DFT results

## ZnHfZr (I4mm)
PBEsol results
conventional cell volume (6 atoms): 116.3 Å³
volume per atom: 19.38 Å³

## SrKI3 (P4/mbm)
PW91 results
unit cell volume (Z = 2): 496.0 Å³
volume per atom: 49.60 Å³